DFT results

Calculations on monoclinic Cu2ZnSiTe2S2 in C2, #5 with DFT-r2SCAN yield a CB to CB+1 separation ΔE at the CBM k-point of 0.63 eV, a closest approach in energy of the top valence band to the next lower band around the VBM of 0.01 eV, a lowest hole effective mass in any crystal direction of 0.78 m0, a hole effective mass in the heaviest direction of 1.48 m0, a depth of the highest opposite-spin valence state below the valence band maximum of 0.00 eV and a separation ΔE between the top valence band and the next lower band at the hole band edge of 0.02 eV.

With DFT-r2SCAN, we obtain for Ra2PbTiO6 in P4mm a CB to CB+1 separation ΔE at the CBM k-point of 2.81 eV, a closest approach in energy of the top valence band to the next lower band around the VBM of 0.26 eV, a lowest hole effective mass in any crystal direction of 1.19 m0, a depth of the highest opposite-spin valence state below the valence band maximum of 0.00 eV and a separation ΔE between the top valence band and the next lower band at the hole band edge of 0.36 eV.